compound; symmetry; theory; result
radium sulfide (RaS); Cmcm; rev-vdW-DF2; "volume of the unit cell 260.1 Å³; number of formula units Z 4; volume per atom 32.51 Å³"
intermetallic RhAg2CuAl4; P3m1; DFT (r2SCAN); "volume of the unit cell 124.6 Å³; number of formula units Z 1; volume per atom 15.58 Å³"
C10H10Cl4N2Pt; C2/m; rVV10; volume of the unit cell (54 atoms) 626.8 Å³
CsRbK2OI2; I4mm; DFT (r2SCAN); "unit cell volume 545.7 Å³; number of formula units Z 2; volume per atom 38.98 Å³"
niobium cobalt arsenide (Nb4Co5As5); I-4; DFT (r2SCAN); "volume of the conventional unit cell 443.8 Å³; number of formula units Z 2"
LiBC; P6_3/mmc; DFT (PBE); volume of the unit cell (6 atoms) 45.95 Å³
Sn2SbSe; P4/mmm; DFT (r2SCAN); conventional cell volume (Z = 1) 112.0 Å³
In2AlSbAs2; Imm2; revTPSS; "conventional cell volume 343.6 Å³; number of atoms in the cell 12"
calcium zirconium oxide (Ca2ZrO4); Pbca; DFT (r2SCAN); "cell volume V 389.5 Å³; number of atoms in the cell 28; volume per atom 13.91 Å³"
SiP; P-3m1; rev-vdW-DF2; unit cell volume (4 atoms) 82.13 Å³
211 MAX phase Nb2AlC; -; DFT (r2SCAN); "volume of the unit cell 116.3 Å³; number of atoms in the cell 8"
intermetallic BiNi8CuSn2; P3m1; r2SCAN+rVV10; unit cell volume (Z = 1) 155.0 Å³
Fe2Si; Cmcm; DFT (r2SCAN); "volume of the unit cell 138.2 Å³; number of formula units Z 4; volume per atom 11.52 Å³"
silver nickel oxide (AgNiO2); P1; DFT (r2SCAN); "cell volume V 591.4 Å³; number of atoms in the cell 48; volume per atom 12.32 Å³"
Al5GaSn; P4/mmm; OFR2; "unit cell volume 131.3 Å³; number of atoms in the cell 7"
BeHf4Zr2Cl12; P-1; r2SCAN+rVV10; unit-cell volume (Z = 1) 463.2 Å³
B1 TiC; -; GFN1-xTB (tight binding); cell volume V (Z = 4) 78.40 Å³
SrScIr4; F-43m; PET-OMat-S (machine-learned potential); unit cell volume (24 atoms) 435.1 Å³
AlGaPN; I-4m2; optB88-vdW; "unit cell volume 213.2 Å³; number of formula units Z 4"
Pb3S2Se; Immm; DFT (r2SCAN); cell volume V (12 atoms) 331.2 Å³
lithium calcium uranium telluride (Li2CaUTe4); P2/m; r2SCAN+rVV10; "unit-cell volume 232.6 Å³; number of formula units Z 1"
intermetallic MnZn12; Im-3; DFT (r2SCAN); conventional cell volume (Z = 2) 386.3 Å³
lithium palladium hydride (LiPd2H); I4/mmm; DFT (PBEsol); "unit-cell volume 85.44 Å³; number of formula units Z 2"
VZrCN; R-3m; DFT (r2SCAN); "unit cell volume (hexagonal axes, Z = 6) 255.2 Å³; volume per atom 10.63 Å³"
lead bismuth selenide (Pb2Bi2Se5); P-3m1; rev-vdW-DF2; volume of the conventional unit cell (9 atoms) 262.0 Å³
AuBiTeSe; R3m; DFT (PBE); "volume of the unit cell (hexagonal axes) 322.1 Å³; number of formula units Z 3"
zincblende AlP; F-43m; LAK; cell volume V (Z = 4) 166.1 Å³
Zn3Cd3SeTe5; P3m1; DFT-LDA; "volume of the conventional unit cell (12 atoms) 349.3 Å³; volume per atom 29.11 Å³"
Sr2La4Al3Ti2WO18; P-1; hybrid DFT (HSE06); "volume of the unit cell (30 atoms) 346.2 Å³; volume per atom 11.54 Å³"
W3MoS2Se6; P3m1; rev-vdW-DF2; "unit cell volume 243.1 Å³; number of formula units Z 1"
Cd2HgMgSe4; Pmm2; MS-B86bl; "volume of the unit cell 231.8 Å³; number of formula units Z 1; volume per atom 28.97 Å³"
WMoSe2Te2; Cm; rev-vdW-DF2; "conventional cell volume 553.5 Å³; number of formula units Z 4"